{"formula": "LaCoGeN", "sg": "P4/nmm", "xc": "PET-OMat-S (machine-learned potential)", "G_Hill [GPa]": 63.36, "polycrystalline Young's modulus (Hill) [GPa]": 163.1, "elastic tensor component C11 [GPa]": 184.8, "elastic tensor component C12 [GPa]": 87.66, "elastic tensor component C13 [GPa]": 93.56, "elastic tensor component C33 [GPa]": 239.2}
{"formula": "CaY2Zn", "sg": "P4/mmm", "xc": "DFT (r2SCAN)", "mean imaginary dielectric constant ε₂ due to interband transitions at wavelengths of 800 to 2500 nm": 39}
{"formula": "MgZn4Se5", "sg": "P3m1", "xc": "DFT (r2SCAN)", "remark": "signs depend on the cell's orientation", "electronic contribution to the Pockels coefficient r33 [pm/V]": 1.86, "electronic contribution to the Pockels coefficient r13 [pm/V]": -0.87, "electronic contribution to the Pockels coefficient r51 [pm/V]": -0.88, "electronic contribution to the Pockels coefficient r22 [pm/V]": 0.36}
{"formula": "amorphous Ge22Te25Se53", "xc": "r²SCAN+rVV10", "remark": "a learned potential made the glass; this method failed its lab check; its conductivities tend to be low", "thermal conductivity at 100 K from Allen-Feldman theory [W/mK]": 0.117, "thermal conductivity at 150 K from Allen-Feldman theory [W/mK]": 0.123, "thermal conductivity at 200 K from Allen-Feldman theory [W/mK]": 0.125, "thermal conductivity at 250 K from Allen-Feldman theory [W/mK]": 0.126, "thermal conductivity at 400 K from Allen-Feldman theory [W/mK]": 0.128, "thermal conductivity at 500 K from Allen-Feldman theory [W/mK]": 0.128}
{"formula": "La3MgAlS7", "sg": "P63", "case": "at 600 K", "xc": "DFT (r2SCAN)", "a-axis lattice thermal conductivity of a single 100 nm grain [W/mK]": 0.81, "intragrain lattice thermal conductivity along b for a grain size of 100 nm [W/mK]": 0.81, "intragrain lattice thermal conductivity along c for a grain size of 100 nm [W/mK]": 1.3}
{"formula": "Y5Fe2Ag", "sg": "I4/mcm", "xc": "DFT (r2SCAN)", "G-modulus [GPa]": 17.2, "modulus of elasticity [GPa]": 46.7, "ν": 0.36, "mass density [g/cm^3]": 5.45, "bulk modulus [GPa]": 54.2, "A^U": 0.25}
{"formula": "PdAuPtSn2", "sg": "P3m1", "xc": "PET-OMat-S (machine-learned potential)", "elastic tensor component C44 [GPa]": 6.43, "Poisson's ratio (Hill)": 0.443, "polycrystalline longitudinal elastic wave velocity vl [km s⁻¹]": 3.228, "polycrystalline shear wave velocity [km s⁻¹]": 1.029, "Debye temperature (elastic) [K]": 128.1}
{"formula": "RbDyO2", "sg": "R-3m", "case": "interstitial H, growth conditions most conducive to defect formation", "xc": "r²SCAN with HSE06 band edges", "defect formation energy at the valence band maximum (q = +1) [eV]": -1.47, "defect formation energy at the valence band maximum (q = -1) [eV]": 5.70}
{"formula": "SrGaAlSe4", "sg": "P4/nbm", "xc": "r²SCAN and r²SCAN+rVV10", "total (electronic + ionic) dielectric constant": 9.3}
{"formula": "InGaPSb", "sg": "Pmm2", "case": "biaxial ε∥ = +2%, (100) plane", "xc": "DFT (r2SCAN)", "largest Ga–ligand distance in the first coordination shell [angstrom]": 2.664, "(100) out-of-plane strain [%]": -1.116}
{"formula": "3C-SiC", "sg": "F-43m", "case": "Si-site La", "xc": "r²SCAN with HSE06 band edges", "ZPL for capture of a valence-band hole (initial charge state -1) [eV]": 1.53, "lattice reorganization energy λ (h⁺ capture, initial q = -1) [eV]": 0.43, "average vibrational quantum for hole capture by a center of charge -1 [meV]": 48, "lower-bound Huang-Rhys factor for capture of a hole by the defect with charge -1": 8.9, "luminescence band maximum for radiative capture of a hole by the defect with charge -1 [eV]": 1.10}
{"formula": "CdCr4Se8", "sg": "F-43m", "xc": "DFT (r2SCAN)", "electric field gradient (EFG) Vzz at cadmium nuclei [×10²¹ V/m²]": 0.00, "electric field gradient (EFG) Vzz at chromium nuclei [×10²¹ V/m²]": 0.37, "ηQ(Cr)": 0.00, "Cr NQCC (absolute value) [MHz]": 1.33, "highest pure quadrupole resonance frequency of chromium [MHz]": 0.663}